1. MnIr(110) contact to GdNbO4(010): r2SCAN+rVV10 with HSE06 band edges (remark: this method failed a lab check: a barrier's change between two metals on one substrate; 4f levels left out) electron barrier 0.84 eV, hole barrier 4.34 eV
2. ZnAu2F8 [P21/c], O(F), site 4e at 0.07 0.1 0.19: r2SCAN with HSE06 band edges transition level above valence band (0/-1) 3.16 eV, transition level below conduction band (0/-1) 0.76 eV
3. Zr10MoBi5 [I422]: r²SCAN electrons per atom (filled shells, Bi 6p) 3.6, band centre from the Fermi level (filled shells, Bi 6p) -3.60 eV
4. NdNi2Ge2 [I4/mmm]: r²SCAN energy of formation -0.71 eV/atom
5. delafossite ScCuO2 [R-3m], Pt(Cu), 1 in 7: r²SCAN lattice constant a 3.202 Å, lattice constant c 17.20 Å, mean distance from the doped site to its 2 nearest neighbours 2.004 Å, change in volume per atom 0.160 %
6. Al3NO3 glass, O(i), mean over sites: HSE (remark: this method failed its lab check in oxides; a learned potential made the glass; only 2 of 6 sites gave a value) effective correlation energy U (charge -1) -0.74 eV
7. HoCr2Al20 [Fd-3m]: r²SCAN states at the Fermi level per eV per atom of its element (Ho 5d) 0.54, states at the Fermi level per eV per atom of its element (Cr 3d) 0.95, states at the Fermi level per eV per atom of its element (Al 3p) 0.22
8. AuScAs2O7 [C2]: r²SCAN elastic constant (C44) 58.3 GPa, elastic constant (C55) 61.0 GPa, elastic constant (C66) 28.1 GPa, elastic constant (C15) -6.6 GPa, elastic constant (C25) 8.9 GPa, elastic constant (C35) 22.3 GPa
9. calcium metavanadate [C2/m], N(O), site 4i at 0.25 0 0.4: HSE (remark: further charges may be stable) transition level above valence band (+3/+2) 1.25 eV, transition level below conduction band (+3/+2) 3.26 eV, transition level above valence band (+2/+1) 1.46 eV, transition level below conduction band (+2/+1) 3.04 eV, transition level above valence band (+1/0) 1.52 eV, transition level below conduction band (+1/0) 2.99 eV
10. PrHg(110) contact to AgCuS(010): r2SCAN+rVV10 with HSE06 band edges (remark: this method failed a lab check: a barrier's change between two metals on one substrate; 4f levels left out) electron barrier 0.60 eV, hole barrier 0.53 eV
11. FrMnAs [P4/nmm]: r2SCAN + spin-orbit coupling magnetic anisotropy constant 0.56 MJ/m³, magnetic anisotropy energy 0.31 meV per magnetic atom
12. Y7Pd2Se2 [Imm2], (0 1 0) face, 22.7 Å film: MS-PBEl density of states within about 0.2 eV of the Fermi level 0.931 states/eV per atom
13. C14H14N12O6Zn [P-1]: r2SCAN+rVV10 gap slope with pressure -8.9 meV/GPa, calculated gap slope with log volume 0.14 eV, calculated least direct gap slope with log volume 0.35 eV, hydrostatic bulk modulus 15.3 GPa
14. In2UCl4F2 [C2/m]: r2SCAN+rVV10 energy of formation -2.14 eV/atom
15. lithium hexafluoroantimonate [R-3]: r²SCAN electron mass (in the ab plane) 1.1 m_e, electron mass (along c) 0.97 m_e
16. ScRhSn [P-62m]: r²SCAN states at Fermi level with spin-orbit coupling 0.54 per eV per atom